PBEsol, harmonic run on Ti2SiC MAX phase, element: Si finished: upper bound over lower bound of the lowest phononic bandgap from DFT-PBEsol (taken as 1 without a gap) = 1.41, phonon zero-point energy (ZPE) with the PBEsol functional = 67.5 meV/atom, vibrational contribution to the entropy at T = 298 K from DFT-PBEsol = 70.4 J/(mol K), PBEsol silicon phonon band center = 238 cm⁻¹, average force constant of the Si atoms from DFT-PBEsol = 112 N/m, PBEsol rms displacement of Si along one axis at 0 K = 0.0551 Å
r2SCAN, harmonic run on Cu2ZnSiO4 in C222, element: Cu finished: r2SCAN ZPE = 73.3 meV/atom, entropy of lattice vibrations at 298 K at the r2SCAN level = 173.6 J/(mol K), mean vibration frequency of copper atoms with the r²SCAN meta-GGA = 162 cm⁻¹, ⟨F⟩_Cu (r²SCAN) = 176 N/m
PET-OMAD-S (machine-learned potential) run on rhombohedral GeTe, at 1.5 gigapascals finished: lowest zone-center optical phonon frequency (negative if imaginary) = 62.51 cm⁻¹, average linear CTE at room temperature = 8.525 ppm/°C, linear thermal expansion coefficient perpendicular to the c axis at room temperature = 21.23 ppm/°C, linear thermal expansion coefficient parallel to the c axis at room temperature = -16.88 ppm/°C, overall Grueneisen parameter (T = 300 K) = 0.721, constant-pressure heat capacity (Cp) at room temperature = 48.98 J/(mol K) [observed: GeTe (R3m) at ambient pressure: linear thermal expansion coefficient = 23 10⁻⁶/K (298 K), heat capacity = 49.8 J/(mol K) (298 K)]
a learned potential, quasi-harmonic to first order, at constant pressure, on a structure that the potential relaxed and DFT didn't run on hexagonal MgNi2RuB2 in P6222, hexagonal finished: MLIP-predicted specific heat at constant pressure at room temperature = 126.0 J/(mol K)
r2SCAN, harmonic, at constant volume run on monoclinic Be2NbN3 in Cc, monoclinic finished: CV(298 K) from r2SCAN harmonic phonons = 91.8 J/(mol K)
r2SCAN, harmonic run on rhombohedral NaLaSe2 in R-3m, rhombohedral, element: Na finished: high-to-low edge ratio of the lowest-lying vibrational band gap at the r2SCAN level (1 if no gap opens) = 1, r2SCAN ZPE = 22.2 meV/atom, entropy of lattice vibrations at 298 K at the r2SCAN level = 162.8 J/(mol K), mean vibration frequency of sodium atoms with the r²SCAN meta-GGA = 127 cm⁻¹, ⟨F⟩_Na (r²SCAN) = 23 N/m, one-dimensional root-mean-square displacement of sodium at 0 K from r2SCAN = 0.078 Å
PET-OMAD-S (machine-learned potential) run on O3-NaCoO2 finished: entropy at 298.15 K = 61.48 J/(mol K)
r2SCAN, harmonic run on LaPtSb in F-43m, element: Pt finished: high-to-low edge ratio of the lowest-lying vibrational band gap at the r2SCAN level (1 if no gap opens) = 1.08, r2SCAN ZPE = 18.5 meV/atom, entropy of lattice vibrations at 298 K at the r2SCAN level = 139.8 J/(mol K), mean vibration frequency of platinum atoms with the r²SCAN meta-GGA = 59 cm⁻¹, ⟨F⟩_Pt (r²SCAN) = 48 N/m, one-dimensional root-mean-square displacement of platinum at 0 K from r2SCAN = 0.0418 Å
PET-OMAD-S (machine-learned potential) run on delafossite CuAlO2 in R-3m, rhombohedral, at 4 gigapascals finished: entropy at 298.15 K = 65.48 J/(mol K) [observed: CuAlO2 (R-3m) at ambient pressure: standard entropy = 67 J/(mol K) (298 K)]
PET-MAD, harmonic (on a structure that the potential relaxed and DFT didn't) run on HfBeB in Pmmm finished: upper edge divided by lower edge of the lowest-frequency gap in the phonon spectrum computed with a machine-learning force field (1 without a gap) = 1.99, ZPE (MLIP) = 71.9 meV/atom, S_vib (298 K, MLIP) = 55.2 J/(mol K), lattice specific heat Cv at 298 K (harmonic phonons, ML potential) = 54.6 J/(mol K)
a learned potential, harmonic, on a structure that the potential relaxed and DFT didn't run on monoclinic NaSb in P21/c, monoclinic, element: Na finished: upper edge divided by lower edge of the lowest-frequency gap in the phonon spectrum computed with a machine-learning force field (1 without a gap) = 1, ZPE (MLIP) = 21.1 meV/atom, S_vib (298 K, MLIP) = 86.6 J/(mol K), MLIP-predicted mean sodium phonon frequency = 132 cm⁻¹, one-dimensional root-mean-square displacement of sodium at 298 K (MLIP) = 0.174 Å [observed: standard entropy = 99.8 J/(mol K) (298 K)]
PET-OMat, quasi-harmonic to first order, at constant pressure, on a structure that the potential relaxed and DFT didn't run on tetragonal YRu2Si2 in I4/mmm, tetragonal finished: MLIP-predicted specific heat at constant pressure at room temperature = 111.5 J/(mol K)
r2SCAN, harmonic run on tetragonal Ta9O21(PO4) in I-4, tetragonal finished: high-to-low edge ratio of the lowest-lying vibrational band gap at the r2SCAN level (1 if no gap opens) = 1.03, r2SCAN ZPE = 73.4 meV/atom, entropy of lattice vibrations at 298 K at the r2SCAN level = 672 J/(mol K)
PBEsol, quasi-harmonic to first order, at constant pressure, with the electrons' part, if any run on tetragonal KLaF4 in P4/mmm, tetragonal finished: constant-pressure heat capacity at room temperature calculated with PBEsol = 141.0 J/(mol K)
r2SCAN, harmonic, at constant volume run on rhombohedral NaAcTe2 in R-3m, rhombohedral, element: Na finished: CV(298 K) from r2SCAN harmonic phonons = 98.0 J/(mol K)
a learned potential, harmonic, at constant volume, on a structure that the potential relaxed and DFT didn't run on tetragonal ZrTa2H6 in I4/mmm, tetragonal, element: H finished: lattice specific heat Cv at 298 K (harmonic phonons, ML potential) = 83.7 J/(mol K)